formula, space group, theory, remark, result
Mn3Fe2IrSi6, C2/m, DFT (PBEsol), doubtful, K_0 252 GPa
EuGe2-type barium disilicide, -, DFT-LDA, -, DOS within ~0.2 eV of E_F 0.360 states/eV per atom; mean magnitude of the group velocity on the Fermi surface 6.002 10⁵ m/s